{"compound": "monoclinic TaSe2", "space_group": "C2/m", "method": "r2SCAN+rVV10", "states at Fermi level with spin-orbit coupling [per eV per atom]": 0.42}
{"compound": "trigonal CdHgSe2", "space_group": "P3m1", "method": "r2SCAN+rVV10", "states at Fermi level with spin-orbit coupling [per eV per atom]": 0.009}
{"compound": "monoclinic NiGeTe4", "space_group": "P2/m", "method": "r2SCAN+rVV10", "states at Fermi level with spin-orbit coupling [per eV per atom]": 0.50}
{"compound": "monoclinic Bi4Pt2Sr3", "space_group": "C2/m", "method": "r2SCAN+rVV10", "states at Fermi level with spin-orbit coupling [per eV per atom]": 0.34}
{"compound": "orthorhombic Np2MnCuO8", "space_group": "Cmmm", "method": "r2SCAN", "states at Fermi level with spin-orbit coupling [per eV per atom]": 0.21}
{"compound": "orthorhombic GaRh5Ta4", "space_group": "Pmmm", "method": "r2SCAN", "states at Fermi level with spin-orbit coupling [per eV per atom]": 0.69}
{"compound": "triclinic Hg2H3S2", "space_group": "P1", "method": "r2SCAN+rVV10", "states at Fermi level with spin-orbit coupling [per eV per atom]": 0.07}
{"compound": "rhombohedral Au2PdCa", "space_group": "R-3m", "method": "r2SCAN", "states at Fermi level with spin-orbit coupling [per eV per atom]": 0.30}
{"compound": "YAgAuAl", "space_group": "F-43m", "method": "r2SCAN", "states at Fermi level with spin-orbit coupling [per eV per atom]": 0.36}
{"compound": "tetragonal Ir9CoFe2", "space_group": "P4/mmm", "method": "r2SCAN", "states at Fermi level with spin-orbit coupling [per eV per atom]": 0.85, "cohesive energy with spin-orbit coupling [eV/atom]": 5.99}
{"compound": "monoclinic CuIrSr6", "space_group": "C2/m", "method": "r2SCAN+rVV10", "states at Fermi level with spin-orbit coupling [per eV per atom]": 0.68}
{"compound": "rhombohedral SnMg2N", "space_group": "R-3m", "method": "r2SCAN", "states at Fermi level with spin-orbit coupling [per eV per atom]": 0.25}
{"compound": "Pt2Cu9Au", "space_group": "P4/mmm", "method": "r2SCAN", "states at Fermi level with spin-orbit coupling [per eV per atom]": 0.27}
{"compound": "tetragonal Sn2PtPdSr", "space_group": "I-4m2", "method": "r2SCAN", "states at Fermi level with spin-orbit coupling [per eV per atom]": 0.49}
{"compound": "CaCuAu4Zn2", "space_group": "R-3m", "method": "r2SCAN", "states at Fermi level with spin-orbit coupling [per eV per atom]": 0.33}
{"compound": "Au7In3", "space_group": "P-1", "method": "r2SCAN", "states at Fermi level with spin-orbit coupling [per eV per atom]": 0.31}
{"compound": "monoclinic IrTaTi4", "space_group": "C2/m", "method": "r2SCAN", "states at Fermi level with spin-orbit coupling [per eV per atom]": 1.07, "cohesive energy with spin-orbit coupling [eV/atom]": 5.81}
{"compound": "orthorhombic Zn5Pt", "space_group": "Cmmm", "method": "r2SCAN", "states at Fermi level with spin-orbit coupling [per eV per atom]": 0.24, "cohesive energy with spin-orbit coupling [eV/atom]": 2.34}
{"compound": "Ta4InGaC2", "space_group": "P-6m2", "method": "r2SCAN", "states at Fermi level with spin-orbit coupling [per eV per atom]": 0.43}
{"compound": "Mg2PtSn", "space_group": "P63/mmc", "method": "r2SCAN", "states at Fermi level with spin-orbit coupling [per eV per atom]": 0.17}
{"compound": "AuNbS2", "space_group": "P63/mmc", "method": "r2SCAN", "states at Fermi level with spin-orbit coupling [per eV per atom]": 0.04}
{"compound": "tetragonal GaPtPdMn", "space_group": "I-4m2", "method": "r2SCAN", "states at Fermi level with spin-orbit coupling [per eV per atom]": 0.29}
{"compound": "Pd6Ag5Au", "space_group": "Cmmm", "method": "r2SCAN", "states at Fermi level with spin-orbit coupling [per eV per atom]": 0.40}
{"compound": "tetragonal Pt2RuZr", "space_group": "P4/mmm", "method": "r2SCAN", "states at Fermi level with spin-orbit coupling [per eV per atom]": 0.60, "cohesive energy with spin-orbit coupling [eV/atom]": 6.32}